When Nd₃Ni₁₃B₂ in P6/mmm, #191 is calculated with PBE0, the unit cell volume is 238.0 Å³ and the number of atoms in the cell is 18. We ran PET-OMat-S (machine-learned potential) on VMoN₂ in P3m1, #156 and found that its unit cell volume (8 atoms) is 75.14 Å³ and its volume per atom is 9.392 Å³. When 4H diamond (C) in P6₃/mmc, #194 is calculated with DFT (PBEsol), the unit cell volume (8 atoms) is 45.82 Å³. We ran r2SCAN meta-GGA on TaMoFe₄GaGe in P4/mmm, #123 and found that its unit cell volume (Z = 1) is 104.2 Å³. When LuAg₂ in P6/mmm, #191 is calculated with r2SCAN meta-GGA, the unit cell volume (3 atoms) is 62.56 Å³. When rock-salt LiBr is calculated with DFT (PBEsol), the unit cell volume is 158.3 Å³, the number of atoms in the cell is 8 and the volume per atom is 19.79 Å³. When Ba₂Zn₂SnAs in P6̄m2, #187 is calculated with MACE-MPA-0 (machine-learned potential), the unit cell volume is 182.8 Å³ and the number of formula units Z is 1. When Mg₃Au₂Ag in P4/mmm, #123 is calculated with SevenNet-l3i5 (machine-learned potential), the unit cell volume is 109.5 Å³, the number of atoms in the cell is 6 and the volume per atom is 18.24 Å³. We ran r²SCAN+U on BaMnAsO6 in P312 and found that its unit cell volume (Z = 1) is 123.1 Å³. When MgCr₄S₈ in R3m, #160 is calculated with SevenNet-l3i5 (machine-learned potential) (remark: doubtful), the unit cell volume (hexagonal axes) is 720.9 Å³ and the number of atoms in the cell is 39. When Hf3ZnO in Cmcm is calculated with r2SCAN meta-GGA, the unit cell volume is 323.5 Å³ and the number of atoms in the cell is 20. We ran HSE06 hybrid DFT on Cs3RbAu2P2 in Pm and found that its unit cell volume is 279.1 Å³ and its number of atoms in the cell is 8. When CdMgSSe in P3m1 is calculated with WC, the unit cell volume is 101.4 Å³, the number of formula units Z is 1 and the volume per atom is 25.35 Å³. We ran DFT (PBEsol) on TaNb5N6 in P-62m and found that its unit cell volume (12 atoms) is 125.2 Å³. We ran DFT-LDA on rock-salt RbF in Fm3̄m, #225 and found that its unit cell volume (Z = 4) is 159.8 Å³ and its volume per atom is 19.98 Å³. We ran r2SCAN meta-GGA on Co2Ni3Al3 in P4/mmm and found that its unit cell volume is 90.15 Å³ and its number of atoms in the cell is 8.